rhombohedral AuGaTe₂ (space group R3m, rhombohedral) by MACE-MPA-0 (machine-learned potential) -> volume of the conventional unit cell (hexagonal axes) 384.5 Å³, number of formula units Z 3, volume per atom 32.04 Å³
orthorhombic SrCaPt₂Zn (space group Imm2, orthorhombic) by AM05 -> unit cell volume (Z = 2) 217.9 Å³